DFT results

Compound	Symmetry	Case	Theory	Remark	Result
monoclinic Sr2TmTaO6	P21/c, #14	at 600 K	r2SCAN	-	frequency at 50% cumulative lattice thermal conductivity 60 cm^-1; frequency at 90% cumulative lattice thermal conductivity 261 cm^-1
rhombohedral CeBiSe2F2	R-3m, #166	-	r2SCAN	-	calculated VBM–CBM gap 0.90 eV
LaMg2Pd2	I4/mmm	-	r2SCAN	metallic, and in good metals electrons carry most of the heat	electronic thermal conductivity from the Wiedemann–Franz law at room temperature 52 W/m·K; B/G ratio 3.90; P-wave velocity V_P 4.01 km s⁻¹; shear wave velocity 1.75 km s⁻¹; average elastic wave velocity v_m 1.98 km s⁻¹; Debye characteristic temperature 212 K; κ_ph,min 0.54 W/m·K
monoclinic Y3Ni19B10	C2/m, #12	-	r2SCAN	-	Y 4d partial density of states at the Fermi level per eV per Y atom 0.32; Ni 3d partial density of states at the Fermi level per eV per Ni atom 0.60; B 2p partial density of states at the Fermi level per eV per B atom 0.28
monoclinic CsVSe2	C2/c, #15	spins alternating (110) planes	r2SCAN	-	largest atomic spin magnetic moment 1.186 Bohr magnetons
orthorhombic HfO2	Pca21, #29	hafnium vacancy	HSE06	-	(−2/−4) level relative to the valence band maximum 1.97 eV; (−2/−4) level's depth below the conduction band minimum 4.12 eV
rhombohedral Rb2U3SnS8	R3m, #160	-	r2SCAN+rVV10	-	volume 32.2 A^3/atom
rhombohedral Ti2Si5C5Sn2	R3m, #160	-	MACE-MPA-0 (machine-learned potential)	without LO-TO splitting	ω_max(Γ) 741 cm^-1